crystal; symmetry; case; method; remark; result; experiment
LiSrCuF6; P312; +2.25% uniaxial strain along [1-100]; r2SCAN+D4; -; "maximum site-projected spin moment 1.237 μB; strain energy 1.100 meV per atom; axial stress under uniaxial loading (tensile positive) 1.207 GPa"; -
SrPtTeO6; P312; -; r2SCANh; -; computed band-gap energy 3.73 eV; -
β-AgVO3; Cm; C on O's site, site 2a at 0.43 0 0.85; r2SCAN with HSE06 band edges; -; "(3+/4+) level relative to the valence band maximum 0.53 eV; (3+/4+) level's depth below the conduction band minimum 2.32 eV; (2+/3+) level relative to the valence band maximum 1.27 eV; (2+/3+) level's depth below the conduction band minimum 1.58 eV; (+/2+) level relative to the valence band maximum 1.40 eV; (+/2+) level's depth below the conduction band minimum 1.46 eV"; -
Ni2MnF6; P-31m; -; r2SCAN+U; without LO-TO splitting; highest phonon wavenumber at q = 0 (without LO–TO splitting) 482 cm⁻¹; -
BiAl0.5Sc0.5O3/Ba0.5Ca0.5Hf0.25Ti0.75O3 on BiAl0.5Sc0.5O3(001); -; -; a dielectric-dependent hybrid with spin–orbit coupling; -; "valence band lineup (BiAl0.5Sc0.5O3 measured from Ba0.5Ca0.5Hf0.25Ti0.75O3) 1.260 eV; computed energy gap of BiAl0.5Sc0.5O3 3.158 eV; computed energy gap of Ba0.5Ca0.5Hf0.25Ti0.75O3 3.617 eV"; -
K11Cd2Sb5; P-1; -; r2SCAN+rVV10; -; "n(Sb 5p) per atom summed over filled states 4.7; antimony 5p band centre (filled states only, valence band top at zero) -0.64 eV"; -
Na2DyHoS4; P2/m; -; r²SCAN; -; energy separation between the two highest valence bands 0.00 eV; -
Rb2MoCl2F4; C2/m; -; r2SCAN+U; -; "energy above the convex hull 0.0 meV per atom; theoretical density 3.51 g/cm^3"; -
CsRbCa2TiTa2O10; P21; -; r²SCAN; -; magnetization M 0.00 μ_B/atom; -
Zn4P6N12Te; I-43m; -; r²SCAN; -; "energy above the convex hull 0.0 meV per atom; cohesion energy 4.39 eV/atom; theoretical density 4.32 g/cm^3; formation energy per atom including spin-orbit coupling -0.652 eV/atom"; density 4.32 g/cm³ (cubic, from X-ray cell)
trigonal La2O3(0001) covered by bcc W(111); -; -; r2SCAN+rVV10; this method failed a lab check: work of separation; ideal work of separation (W_sep) 1.91 J/m²; -
PrRhSi; P4/nmm; -; EV93; -; computed band-gap energy 0.00 eV; -